Calculated properties

Compound & Symmetry & Case & Method & Remark & Formation energy with the Fermi level at midgap [eV] \\
\hline
trigonal As$_2$Mg$_2$Sr & P-3m1, no. 164 & native magnesium interstitial ($\mathrm{Mg_{i}}$), optimal growth conditions for forming the defect & r2SCAN+rVV10 with HSE06 band edges & further charges may be stable & 0.95 \\